CuAgSe [Cmcm, No. 63]
functional: r2SCAN meta-GGA
V_zz(Ag): -13.7 ×10²¹ V/m²
EFG asymmetry parameter η at the Ag site: 0.16
V_zz(Cu): 8.97 ×10²¹ V/m²
EFG asymmetry parameter η at the Cu site: 0.26
Cu quadrupolar coupling constant C_Q (absolute value): 47.7 MHz
highest nuclear quadrupole resonance frequency of copper: 24.1 MHz

C7H9CoNO7 [P-1]
functional: r²SCAN+U+rVV10
V_zz(N): -7.00 ×10²¹ V/m²
EFG asymmetry parameter η at the N site: 0.16
N quadrupolar coupling constant C_Q (absolute value): 3.46 MHz
highest nuclear quadrupole resonance frequency of nitrogen: 2.73 MHz
V_zz(Co): -10.3 ×10²¹ V/m²
EFG asymmetry parameter η at the Co site: 0.97

InPd₂Mg₈ [C2/m, No. 12]
functional: r2SCAN meta-GGA
V_zz(Pd): -1.10 ×10²¹ V/m²
EFG asymmetry parameter η at the Pd site: 0.02
Pd quadrupolar coupling constant C_Q (absolute value): 17.6 MHz
highest nuclear quadrupole resonance frequency of palladium: 5.28 MHz
V_zz(In): 3.30 ×10²¹ V/m²
EFG asymmetry parameter η at the In site: 0.34

Tl₂CsAtF₂ [P2₁/m, No. 11]
functional: r²SCAN+rVV10
V_zz(F): 3.48 ×10²¹ V/m²
EFG asymmetry parameter η at the F site: 0.48

NiTeSe [P3m1, No. 156]
functional: r²SCAN+rVV10
V_zz(Se): 8.74 ×10²¹ V/m²
EFG asymmetry parameter η at the Se site: 0.00

SnAu₁₁Ca [C2/m, No. 12]
functional: r2SCAN meta-GGA
V_zz(Ca): -0.25 ×10²¹ V/m²
EFG asymmetry parameter η at the Ca site: 0.92
Ca quadrupolar coupling constant C_Q (absolute value): 0.248 MHz
highest nuclear quadrupole resonance frequency of calcium: 0.048 MHz
V_zz(Sn): -8.22 ×10²¹ V/m²
EFG asymmetry parameter η at the Sn site: 0.48

Ag₂NiB₂O₆ [C2/m, No. 12]
functional: r²SCAN+U
V_zz(Ag): -5.84 ×10²¹ V/m²
EFG asymmetry parameter η at the Ag site: 0.09
V_zz(Ni): 0.99 ×10²¹ V/m²
EFG asymmetry parameter η at the Ni site: 0.91
Ni quadrupolar coupling constant C_Q (absolute value): 3.89 MHz
highest nuclear quadrupole resonance frequency of nickel: 2.20 MHz

GaVTiC [P-6m2, No. 187]
functional: r2SCAN meta-GGA
V_zz(Ti): 2.13 ×10²¹ V/m²
EFG asymmetry parameter η at the Ti site: 0.00
Ti quadrupolar coupling constant C_Q (absolute value): 12.8 MHz
highest nuclear quadrupole resonance frequency of titanium: 2.73 MHz
V_zz(V): 0.10 ×10²¹ V/m²
EFG asymmetry parameter η at the V site: 0.00

ordered KTe₀.₅Se₀.₅ [Pnma, No. 62]
functional: r²SCAN+rVV10
V_zz(K): 1.63 ×10²¹ V/m²
EFG asymmetry parameter η at the K site: 0.66
K quadrupolar coupling constant C_Q (absolute value): 2.38 MHz
highest nuclear quadrupole resonance frequency of potassium: 1.27 MHz
V_zz(Te): 102 ×10²¹ V/m²
EFG asymmetry parameter η at the Te site: 0.01

SrAg3F12 [R-3c]
functional: r2SCAN meta-GGA
V_zz(Ag): -15.3 ×10²¹ V/m²
EFG asymmetry parameter η at the Ag site: 0.17
V_zz(Sr): 4.47 ×10²¹ V/m²
EFG asymmetry parameter η at the Sr site: 0.00
Sr quadrupolar coupling constant C_Q (absolute value): 32.9 MHz
highest nuclear quadrupole resonance frequency of strontium: 5.49 MHz

AgCo₂Y₂ [P4/mbm, No. 127]
functional: r2SCAN meta-GGA
V_zz(Y): 5.67 ×10²¹ V/m²
EFG asymmetry parameter η at the Y site: 0.03
V_zz(Co): 3.42 ×10²¹ V/m²
EFG asymmetry parameter η at the Co site: 0.38
Co quadrupolar coupling constant C_Q (absolute value): 34.8 MHz
highest nuclear quadrupole resonance frequency of cobalt: 7.34 MHz

BiYO₄ [P2/c, No. 13]
functional: r2SCAN meta-GGA
V_zz(Y): -2.93 ×10²¹ V/m²
EFG asymmetry parameter η at the Y site: 0.85
V_zz(Bi): -21.2 ×10²¹ V/m²
EFG asymmetry parameter η at the Bi site: 0.03
Bi quadrupolar coupling constant C_Q (absolute value): 216 MHz
highest nuclear quadrupole resonance frequency of bismuth: 36.0 MHz